formula; symmetry; system; functional; remark; result
AgInSn; Amm2, #38; -; LDA; -; "DOS within ~0.2 eV of EF 0.414 states/eV per atom; ⟨vF⟩ 9.733 10⁵ m/s"
Fe7InN2; P4/mmm, #123; -; GGA-PBEsol; -; "DOS within ~0.2 eV of EF 0.955 states/eV per atom; near-EF spin polarization -44.68 %; largest atomic spin magnetic moment 2.815 μB; orbital moment of the most magnetic element 0.048 μB"
FeWS2Se2; C2/m, #12; at the lattice parameters of SnWS2Se2; r²SCAN; -; "DOS within ~0.2 eV of EF 0.591 states/eV per atom; largest atomic spin magnetic moment 3.566 μB"
Sb4GaNAs4; I-4, #82; -; r²SCAN; -; DOS within ~0.2 eV of EF 0.095 states/eV per atom
Nb2Ru6B; Fm-3m, #225; (111)-oriented surface, 18.2 Å thick film; r2SCAN+D3(BJ)-ATM; -; DOS within ~0.2 eV of EF 0.817 states/eV per atom
Sc2N; P63mc; -; BEEF-vdW; -; DOS within ~0.2 eV of EF 0.781 states/eV per atom
InB3N3P; Amm2; at 6 GPa; HSE; -; DOS within ~0.2 eV of EF 0.234 states/eV per atom
AgAl; Pmmn, #59; (001)-oriented surface, 14.2 Å thick film; TM; doubtful; DOS within ~0.2 eV of EF 0.383 states/eV per atom
HfMoSn; I4/mmm, #139; at the lattice parameters of HfNbSn; r2SCAN+SOC; -; DOS within ~0.2 eV of EF 0.624 states/eV per atom
ScLaPt2Al2; P-3m1, #164; -; LDA; -; DOS within ~0.2 eV of EF 0.667 states/eV per atom
MgPtCuSn; F-43m, #216; -; MS2; -; "DOS within ~0.2 eV of EF 0.250 states/eV per atom; ⟨vF⟩ 11.01 10⁵ m/s"
TaW2C2; Immm, #71; -; OFR2; -; DOS within ~0.2 eV of EF 0.347 states/eV per atom